With r2SCAN, we obtain for Lu2YS4 (space group Cmmm) a density of 5.98 g/cm³, an energy above competing phases of 39 meV/atom, a cohesive energy of 5.80 eV/atom and a states at Fermi level of 0.21 per eV per atom.